* CoPtNi2Ge2 (No. 99), with the lattice vectors of PdPtNi2Ge2: PBEsol+DMFT largest lasting moment of a d shell in the paramagnet 0.621 μB, largest instantaneous moment of a d shell 1.509 μB, mass enhancement of the quasiparticles 1.857
* TiFe3Al2 (No. 123): PBEsol+DMFT largest lasting moment of a d shell in the paramagnet 0.807 μB, largest instantaneous moment of a d shell 1.804 μB, mass enhancement of the quasiparticles 1.712
* ordered Co2Si0.5Ge0.5 (No. 74), with the lattice vectors of Pd4SiGe: PBEsol+DMFT largest lasting moment of a d shell in the paramagnet 1.339 μB, largest instantaneous moment of a d shell 1.768 μB, mass enhancement of the quasiparticles 3.148
* Fe7Co2 (P-3m1), +1% biaxial strain in the (0001) plane: PBEsol+DMFT largest lasting moment of a d shell in the paramagnet 2.061 μB, largest instantaneous moment of a d shell 2.481 μB
* RuI3 (P63/mcm), +1.5% shear strain between [0001] and [1-100]: PBEsol+DMFT largest lasting moment of a d shell in the paramagnet 0.372 μB, largest instantaneous moment of a d shell 1.460 μB, mass enhancement of the quasiparticles 1.298
* AgRu (No. 166): PBEsol+DMFT largest lasting moment of a d shell in the paramagnet 0.439 μB, largest instantaneous moment of a d shell 1.651 μB, mass enhancement of the quasiparticles 1.460
* NiAs-type PdTe: PBEsol+DMFT largest lasting moment of a d shell in the paramagnet 0.030 μB, largest instantaneous moment of a d shell 0.740 μB, mass enhancement of the quasiparticles 1.028
* Cr4SbP7 (P1), at 5 GPa: PBEsol+DMFT largest lasting moment of a d shell in the paramagnet 0.223 μB, largest instantaneous moment of a d shell 1.876 μB, mass enhancement of the quasiparticles 1.190